r2SCAN+rVV10 gives tetragonal ZnF2(100) on top of orthorhombic Ag2SiO3(011) a work of separation (WoS) of 0.839 J/m^2, a shortest nearest-neighbour distance across the interface of 2.00 Å and an interface dipole potential of 1.41 eV.
r2SCAN+rVV10 predicts that A15 Nb3Au(100) on top of orthorhombic P2O5(100) (remark: this method failed a lab check: work of separation) has a work of separation (WoS) of 0.40 J/m^2.
r2SCAN+rVV10 predicts that Pt(111)/orthorhombic perovskite-structured LaInO3(100) (remark: this method failed a lab check: a work of adhesion's change between two substrates) has an interfacial cleavage energy of 1.69 J/m^2, a work of adhesion (capped at twice the metal surface energy) of 1.69 J/m^2 and a contact angle (CA) of 101 °.
r2SCAN+rVV10 gives CsCl-type PrMg(100) on top of rhombohedral Pd20Te7(01-12) a work of separation (WoS) of 3.11 J/m^2, a shortest nearest-neighbour distance across the interface of 2.68 Å and a work function difference (PrMg minus Pd20Te7) of -2.21 eV.
r2SCAN+rVV10 gives rhombohedral RbSmO2(0001) on top of hexagonal ZnO(0001)A, lattice match 2 a work of separation (WoS) of 0.588 J/m^2, a shortest nearest-neighbour distance across the interface of 2.78 Å and an interface dipole potential of -1.72 eV.
r2SCAN+rVV10 gives hexagonal TiB2(10-11) on top of tetragonal InGaAs2(100) [zincblende (110)] (remark: this method failed a lab check: work of separation) a work of separation (WoS) of 1.71 J/m^2.
r2SCAN+rVV10 gives Fm-3m ThP(100) on Fm-3m Al(100) a work of separation (WoS) of 1.46 J/m^2, a shortest nearest-neighbour distance across the interface of 2.43 Å and a work function difference (ThP minus Al) of -1.42 eV.
r2SCAN+rVV10 predicts that tetragonal Sn(100) on top of B32 LiGa(110), lattice match 3 has a work of separation (WoS) of 1.15 J/m^2, a shortest nearest-neighbour distance across the interface of 2.77 Å and a work function difference (Sn minus LiGa) of -0.125 eV.
r2SCAN+rVV10 predicts that β-Zr2N2S(0001) on top of t-ZrO2(101) has a work of separation (WoS) of 2.86 J/m^2, a shortest nearest-neighbour distance across the interface of 2.06 Å and an interface dipole potential of -0.42 eV.
r2SCAN+rVV10 predicts that CoAl(110) on Al2O3(01−12) (corundum structure) (remark: this method failed a lab check: a work of adhesion's change between two substrates) has an interfacial cleavage energy of 1.40 J/m^2, a work of adhesion (capped at twice the metal surface energy) of 1.40 J/m^2 and a contact angle (CA) of 118 °.
r2SCAN+rVV10 predicts that Im-3m Li(110) on P21/m MoTe2(001) has a work of separation (WoS) of 1.20 J/m^2, a shortest nearest-neighbour distance across the interface of 2.58 Å and a work function difference (Li minus MoTe2) of -1.35 eV.
r2SCAN+rVV10 gives tetragonal Si3Ge(110) [diamond structure (100)] on top of tetragonal WO3(001) a work of separation (WoS) of 1.46 J/m^2 and a shortest nearest-neighbour distance across the interface of 1.66 Å.
r2SCAN+rVV10 predicts that tetragonal TaO2(110) on top of hexagonal CdS(11-20), lattice match 2 (remark: this method failed a lab check: work of separation) has a work of separation (WoS) of 0.731 J/m^2.
r2SCAN+rVV10 gives orthorhombic Ag2BaSnSe4(100) on top of hexagonal Si3N4(10-10) a work of separation (WoS) of 1.09 J/m^2, a shortest nearest-neighbour distance across the interface of 1.84 Å and an interface dipole potential of -1.00 eV.
r2SCAN+rVV10 gives cubic TiW(110) [bcc (110)] on top of monoclinic Cu2GeS3(010) (remark: this method failed a lab check: work of separation) a work of separation (WoS) of 2.97 J/m^2.
r2SCAN+rVV10 predicts that hexagonal Co(10-11) on top of orthorhombic Al4CO4(110) (remark: this method failed a lab check: work of separation) has a work of separation (WoS) of 1.26 J/m^2.
r2SCAN+rVV10 predicts that orthorhombic RuB2(110) on top of trigonal SrZn2As2(10-11) (remark: this method failed a lab check: work of separation) has a work of separation (WoS) of 1.21 J/m^2.
r2SCAN+rVV10 gives α-Ti3AlC2(0001) on top of monoclinic Y2MoO6(010) (remark: this method failed a lab check: work of separation) a work of separation (WoS) of 3.85 J/m^2.
r2SCAN+rVV10 gives Pm-3m FeNi3(110) on Ia-3 AgSbF6(110) (remark: this method failed a lab check: work of separation) a work of separation (WoS) of 1.91 J/m^2.
r2SCAN+rVV10 gives trigonal Rb2PtC2(10-10) on top of orthorhombic InSbS3(001) a work of separation (WoS) of 0.28 J/m^2, a shortest nearest-neighbour distance across the interface of 3.33 Å and an interface dipole potential of -2.12 eV.
r2SCAN+rVV10 predicts that body-centered cubic Ta(110) on top of cubic CdF2(110), lattice match 2 (remark: this method failed a lab check: work of separation) has a work of separation (WoS) of 2.48 J/m^2.
r2SCAN+rVV10 gives rhombohedral Bi2Te3(0001) on top of cubic BeSe(110) a work of separation (WoS) of 0.23 J/m^2, a shortest nearest-neighbour distance across the interface of 3.74 Å and an interface dipole potential of -0.06 eV.
r2SCAN+rVV10 predicts that Pm-3m FeCo(110) on P63mc BeO(10-10) (remark: this method failed a lab check: work of separation) has a work of separation (WoS) of 1.35 J/m^2.
r2SCAN+rVV10 predicts that NaCl-type GdSb(100) on top of cubic MgSe(100) (remark: this method failed a lab check: work of separation) has a work of separation (WoS) of 0.41 J/m^2.